DFT results

At the DFT (r2SCAN) level, Cs<sub>2</sub>CeNp<sub>3</sub>O<sub>12</sub> in R-3m, No. 166 shows a unit-cell volume (hexagonal axes, Z = 3) of 1036 Å³ and a volume per atom of 19.18 Å³.
At the DFT-PBE level, Na2W2O7 in C2/m shows a unit cell volume of 361.5 Å³ and a number of formula units Z of 2.
According to PET-OMat-S (machine-learned potential), Sn<sub>2</sub>CN<sub>4</sub> in Aea2, No. 41 has a cell volume (28 atoms) of 551.7 Å³.
At the DFT-PBEsol level, NiAgAl<sub>2</sub> in Fm-3m, No. 225 shows a cell volume V (Z = 4) of 219.8 Å³ and a volume per atom of 13.74 Å³.
At the DFT (r2SCAN) level, ScZr<sub>2</sub>Sb in Cmcm, No. 63 shows a cell volume (Z = 4) of 375.7 Å³.
At the DFT-PBE level, MnP<sub>2</sub>O<sub>6</sub> in I4<sub>1</sub>22, No. 98 shows a unit cell volume (36 atoms) of 1088 Å³ and a volume per atom of 30.22 Å³.
According to EAM (force field), Fe2CoPd in Pmmm has a cell volume (4 atoms) of 49.83 Å³.
At the EAM (force field) level, Fe<sub>4</sub>Pd<sub>4</sub>Ni in I4/mmm, No. 139 shows a volume of the conventional unit cell of 235.6 Å³ and a number of atoms in the cell of 18.
According to r²SCAN+SOC, Bi<sub>2</sub>Sn<sub>3</sub>Sb<sub>6</sub> in R3m, No. 160 has a unit cell volume (hexagonal axes, 33 atoms) of 1027 Å³.
According to RPBE, wurtz-stannite Cu<sub>2</sub>CdSiS<sub>4</sub> has a unit cell volume of 325.6 Å³ and a number of formula units Z of 2.
According to DFT (r2SCAN), In<sub>3</sub>TiSn<sub>2</sub>O<sub>6</sub> in C2/m, No. 12 has a conventional cell volume of 364.5 Å³ and a number of atoms in the cell of 24.
At the HISS+SOC level, In<sub>6</sub>P<sub>2</sub>AsSb<sub>3</sub> in P3m1, No. 156 shows a unit cell volume (12 atoms) of 360.3 Å³.
According to MEAM (force field), Co<sub>4</sub>Cu<sub>3</sub> in I4/mmm, No. 139 has a volume of the conventional unit cell of 160.7 Å³ and a number of atoms in the cell of 14.
According to DFT (LDA), ZrZn in Pnma, No. 62 has a unit-cell volume (8 atoms) of 140.6 Å³ and a volume per atom of 17.57 Å³.
At the DFT (r2SCAN) level, ZnCo<sub>3</sub>N<sub>4</sub> in P-43m, No. 215 shows a volume of the conventional unit cell (Z = 1) of 82.08 Å³.
At the PET-OMat-S (machine-learned potential) level, AgCoO<sub>2</sub> in R-3m, No. 166 shows a unit cell volume (hexagonal axes, 12 atoms) of 127.8 Å³ and a volume per atom of 10.65 Å³.
At the DFT (r2SCAN) level, AgAu<sub>2</sub>TeSe<sub>3</sub>I in Cm, No. 8 shows a unit cell volume of 468.1 Å³ and a number of atoms in the cell of 16.
According to DFT-PBEsol, CeRu2Si2 in I4/mmm has a volume of the unit cell (10 atoms) of 165.6 Å³ and a volume per atom of 16.56 Å³.
At the DFT-PBE level, Mn6IrPt in P-6m2 shows a volume of the conventional unit cell (8 atoms) of 94.51 Å³.
At the DFT (r2SCAN) level, Fe<sub>7</sub>Ni<sub>5</sub> in Cmmm, No. 65 shows a unit-cell volume of 273.6 Å³, a number of atoms in the cell of 24 and a volume per atom of 11.40 Å³.
At the DFT (r2SCAN) level, CrCu<sub>3</sub>Se<sub>4</sub> in P-43m, No. 215 shows a unit cell volume of 175.3 Å³ and a number of atoms in the cell of 8.
According to WC, Mg4HfSiO8 in F-43m has a unit-cell volume (56 atoms) of 594.5 Å³.
At the r²SCAN+D4 level, monoclinic LaVO<sub>4</sub> shows a cell volume (24 atoms) of 331.2 Å³.
According to r²SCAN+rVV10, Rb<sub>2</sub>HgTe in Fm-3m, No. 225 has a unit cell volume (16 atoms) of 615.2 Å³ and a volume per atom of 38.45 Å³.